Q: What does DFT-r2SCAN give for rhombohedral TiTaCSi (R3m)?
A: The unit-cell volume (hexagonal axes, 12 atoms) is 162.3 Å³.

Q: What does DFT-r2SCAN give for SnGePAs (R3m)?
A: The unit-cell volume (hexagonal axes) is 299.7 Å³ and the number of atoms in the cell is 12.

Task: estimate the DFT-PBE result for cubic HgSO4 (mercuric sulfate) (F-43m).
Answer: unit-cell volume (Z = 4) 615.3 Å³

Q: What does r²SCAN+U give for rhombohedral NiSnO3 (nickel stannate) (R-3)?
A: The unit-cell volume (hexagonal axes) is 334.8 Å³ and the number of atoms in the cell is 30.